[r2SCAN] YCu6Zn6 (Immm): EFG tensor eigenvalue V_zz for Y = 4.14 ×10²¹ V/m², asymmetry parameter of the electric field gradient at Y = 0.19
[r²SCAN shifted to the HSE06 gap] HfH2Po (R3m): calculated absorption threshold measured from the band-gap energy = 0.58 eV, direct absorption edge (α = 10 μm⁻¹) = 1.20 eV, coefficient of direct absorption for 589 nm light = 44 per μm, ideal solar cell efficiency η (thickness L = 0.5 μm, direct absorption) = 11.1 %